Crystal & Symmetry & Method & Remark & Result \\
\hline
cubic Y-Pt compound YPt & Pm-3m & r2SCAN & - & unit cell volume 42.22 Å³; number of formula units Z 1 \\
MnZn6CoN2 & I4/mmm & PBEsol & doubtful & cell volume V 249.9 Å³; number of formula units Z 2 \\